When ordered RuGe0.25Si0.75 (R3, no. 146) is calculated with PET-OMat-S (machine-learned potential), the lowest optical phonon at the zone centre (negative if imaginary) is 136.0 cm⁻¹, the mean lattice thermal conductivity at 300 K is 6.734 W/(m K), the lattice thermal conductivity across the c axis at 300 K is 6.572 W/(m K), the lattice thermal conductivity along the c axis at 300 K is 7.059 W/(m K) and the mean lattice thermal conductivity at 300 K with a single isotope of each element is 6.859 W/(m K).

We ran HSE on CdZn3Se3Te (Pmm2, no. 25) (+1.2% uniaxial strain along [010]) and found that its lowest optical phonon at the zone centre (negative if imaginary) is 47.83 cm⁻¹.

We ran PET-OMat-S (machine-learned potential) on FeB2 (P6/mmm, no. 191) (on the lattice of TaB2) and found that its lowest optical phonon at the zone centre (negative if imaginary) is 157.5 cm⁻¹.

When ordered Sc0.5Ga0.5N (Cm, no. 8) (-2% uniaxial strain along [010]) is calculated with r²SCAN, the lowest optical phonon at the zone centre (negative if imaginary) is 133.9 cm⁻¹.

When ordered MgBr0.5I1.5 (Pm, no. 6) (-1.5% uniaxial strain along [010]) is calculated with r²SCAN+D3(BJ), the lowest optical phonon at the zone centre (negative if imaginary) is 67.03 cm⁻¹.

When SiO2 (C2, no. 5) is calculated with r²SCAN, the lowest optical phonon at the zone centre (negative if imaginary) is 35.29 cm⁻¹.

We ran GGA-PBEsol on Ra3SrS4 (Cmmm, no. 65) and found that its lowest optical phonon at the zone centre (negative if imaginary) is 47.94 cm⁻¹, its mean electronic relative permittivity is 4.893 and its long-wavelength refractive index (mean over directions) is 2.212.

When CsAcTeSe (R3m, no. 160) (+1% uniaxial strain along [11-20]) is calculated with r²SCAN, the lowest optical phonon at the zone centre (negative if imaginary) is 45.50 cm⁻¹, the mean electronic relative permittivity is 4.764 and the long-wavelength refractive index (mean over directions) is 2.183.

When CaSnSe3 (Pnma, no. 62) is calculated with r²SCAN+D3(BJ), the lowest optical phonon at the zone centre (negative if imaginary) is -44.87 cm⁻¹.

We ran MACE-MPA-0+D3(BJ) (machine-learned potential) on LiInS2 (R-3m, no. 166) and found that its lowest optical phonon at the zone centre (negative if imaginary) is 155.7 cm⁻¹.

When Ga2AlN3 (P3m1, no. 156) (at 20 GPa) is calculated with GGA-PBEsol, the lowest optical phonon at the zone centre (negative if imaginary) is 115.4 cm⁻¹, the mean lattice thermal conductivity at 300 K is 183.8 W/(m K), the lattice thermal conductivity across the c axis at 300 K is 204.1 W/(m K), the lattice thermal conductivity along the c axis at 300 K is 143.1 W/(m K) and the mean lattice thermal conductivity at 300 K with a single isotope of each element is 208.1 W/(m K).

When Nb2V3Fe (R-3m) (+1.5% biaxial strain in the (0001) plane) is calculated with GGA-PBEsol, the lowest optical phonon at the zone centre (negative if imaginary) is 133.0 cm⁻¹.

We ran GGA-PBEsol on Pb3Sn2S2Se3 (R3m, no. 160) and found that its lowest optical phonon at the zone centre (negative if imaginary) is 34.87 cm⁻¹.

When B19 MoRh (Pmma) is calculated with GGA-PBEsol, the lowest optical phonon at the zone centre (negative if imaginary) is 82.29 cm⁻¹.

When TiMoAuAl (Pmmm, no. 47) is calculated with SevenNet-0 (machine-learned potential), the lowest optical phonon at the zone centre (negative if imaginary) is 73.20 cm⁻¹.

We ran HSE on LaCuIn2Si (Imm2) and found that its lowest optical phonon at the zone centre (negative if imaginary) is -34.57 cm⁻¹.

When AlSb (+0.75% shear strain between [110] and [001]) is calculated with LDA, the lowest optical phonon at the zone centre (negative if imaginary) is 315.4 cm⁻¹.

We ran GGA-PBEsol on Y2ZnSn (P21/m, no. 11) and found that its lowest optical phonon at the zone centre (negative if imaginary) is 62.65 cm⁻¹.

When RbCrF6 (R-3, no. 148) is calculated with PET-OMat-S (machine-learned potential), the lowest optical phonon at the zone centre (negative if imaginary) is 60.47 cm⁻¹.

When TaCo2Al (Fm-3m) (-2.25% uniaxial strain along [110], other dimensions held) is calculated with GGA-PBEsol, the lowest optical phonon at the zone centre (negative if imaginary) is 201.4 cm⁻¹.

We ran GGA-PBEsol on Ni8Al (I4/mmm, no. 139) and found that its lowest optical phonon at the zone centre (negative if imaginary) is 186.2 cm⁻¹.

We ran GFN1-xTB (tight binding) on Ga3AlBP5 (Imm2) and found that its lowest optical phonon at the zone centre (negative if imaginary) is 68.67 cm⁻¹.

When YZrNO2 (I212121, no. 24) is calculated with MACE-MPA-0 (machine-learned potential), the lowest optical phonon at the zone centre (negative if imaginary) is -49.38 cm⁻¹.

When Mo3Mn (Cmmm) is calculated with HSE (remark: doubtful), the lowest optical phonon at the zone centre (negative if imaginary) is 83.30 cm⁻¹.

We ran r²SCAN on In3GaB2P6 (P3m1, no. 156) (on the lattice of In3GaB2As6) and found that its lowest optical phonon at the zone centre (negative if imaginary) is 41.70 cm⁻¹.

When VZn5 (Cmmm) is calculated with HSE, the lowest optical phonon at the zone centre (negative if imaginary) is 122.9 cm⁻¹.

When CaZn2In (P4/mmm) (on the lattice of CaAu2In) is calculated with HSE, the lowest optical phonon at the zone centre (negative if imaginary) is 41.04 cm⁻¹.

When alpha-TiPd (+2.4% biaxial strain in the (100) plane, other dimensions held) is calculated with r²SCAN, the lowest optical phonon at the zone centre (negative if imaginary) is 71.60 cm⁻¹.

We ran r²SCAN on YInGaAlAs4 (Pm, no. 6) and found that its lowest optical phonon at the zone centre (negative if imaginary) is 33.16 cm⁻¹.

We ran r²SCAN+D4 on SrCu2O2 (I41/amd) (+1% uniaxial strain along [001]) and found that its lowest optical phonon at the zone centre (negative if imaginary) is 56.08 cm⁻¹, its mean electronic relative permittivity is 5.587, its long-wavelength refractive index (mean over directions) is 2.364 and its birefringence (extraordinary less ordinary index) is -0.084.

When InB3P3As (P3m1) is calculated with HISS, the lowest optical phonon at the zone centre (negative if imaginary) is 39.53 cm⁻¹.

When V2B3 (Cmcm) (-1% biaxial strain in the (001) plane) is calculated with GGA-PBEsol, the lowest optical phonon at the zone centre (negative if imaginary) is 203.6 cm⁻¹.